Computed values

Crystal & Symmetry & System & Theory & Remark & Result & measured \\
\hline
ZnO & I4/m & - & optB88-vdW & - & computed minimum direct band gap 1.047 eV & ZnO (P63mc): band gap = 3.2 eV (bulk) \\
ZnMnCrS₄ & Imma & - & r²SCAN & - & sulfur 3p occupation number per atom 4.9; mean energy of the filled sulfur 3p states measured from the Fermi level -3.63 eV & - \\
ferroelectric orthorhombic HfO₂ & - & defect pair of a native O interstitial and Si on the Hf site & HSE06 & the host may rearrange around O_i(+2) & complex binding energy (positive means attraction) for Si_Hf⁰ + Oᵢ²⁺ ⇌ (Si_Hf–Oᵢ)²⁺ 1.38 eV & - \\
ScAs₃Te₆ & R3m & - & LDA & - & formation energy from the elements -0.33 eV atom⁻¹ & - \\
TiPdPtGa & F4̄3m & - & r²SCAN & - & Drude plasma frequency 4.05 eV; root-mean-square Fermi velocity 3.62 ×10⁵ m/s; ρλ 11.6 ×10⁻¹⁶ Ω m² & - \\
MnSiON & Pca2₁ & - & r²SCAN & - & average volume per atom 11.2 Å³ per atom & - \\
Ba₂RhAg₂ & C2/m & - & r²SCAN & - & maximum ρλ over the transport axes 39.0 ×10⁻¹⁶ Ω m² & - \\
Na₃SbO₄ & P2/c & - & r²SCAN & - & high-frequency dielectric constant ε∞ 3.01; ionic contribution to the dielectric constant 7.02; refractive index (RI) 1.74; birefringence 0.128; sub-gap reflectivity R 0.072; electronic dipole polarizability 9.29 Å³ per formula unit & - \\
MgMn₅Ti(PO₄)₆ & P1 & - & r²SCAN+U & - & manganese 3d occupation number per atom 5.0; DOS-weighted average of E − E_VBM over occupied Mn 3d states -3.30 eV; titanium 3d occupation number per atom 1.9; DOS-weighted average of E − E_VBM over occupied Ti 3d states -5.45 eV; phosphorus 3p occupation number per atom 1.0; DOS-weighted average of E − E_VBM over occupied P 3p states -6.48 eV & - \\
SrLaMg10 & Pmmm & - & r²SCAN & - & Drude plasma frequency 3.54 eV; root-mean-square Fermi velocity 4.88 ×10⁵ m/s; ρλ 21.1 ×10⁻¹⁶ Ω m²; minimum plasma energy ħω_p 2.88 eV; largest principal plasma frequency 4.35 eV; ρ0λ along the best axis 14.5 ×10⁻¹⁶ Ω m² & - \\
Ba₄RhCuZn₂ & P6̄m2 & - & r²SCAN+rVV10 & - & wavelength of the reflectance dip 400 nm; reflectance R(λ_dip) 44 % & - \\
Sc4PSe3 & Pm-3m & -2% biaxial strain in the (111) plane & HSE03 & - & lowest optical-branch frequency at the BZ center (negative for an imaginary mode) 78.96 1/cm & - \\
ordered Cs₀.₅K₀.₅TlI₂ & P2/m & - & HSE06 & - & computed band gap 3.61 eV & - \\
In₀.₁₅Te₀.₆₇Se₀.₁₈ glass & - & - & r²SCAN with HSE06's shift & a learned potential made the glass & real part of the refractive index at 1550 nm 4.495 & - \\
zinc-blende GaAs & - & - & r²SCAN & - & Pugh ratio (K/G) 1.52; compressional wave velocity 5.08 km s⁻¹; transverse sound velocity 3.01 km s⁻¹; mean sound velocity vm 3.33 km s⁻¹; Debye characteristic temperature 350 K; minimum phonon thermal conductivity 0.77 W/m-K & longitudinal speed of sound = 5.24 km/s, transverse speed of sound = 3.35 km/s (300 K), Debye temperature = 350 K \\
Ca2Ag3InGe4 & P-4m2 & - & r²SCAN & - & interband ε2 at 0.5 eV 41; interband ε2 at 0.75 eV 28; interband ε2 at 1 eV 21; interband ε2 at 1.25 eV 14; interband ε2 at 1.5 eV 15; interband ε2 at 2 eV 17 & - \\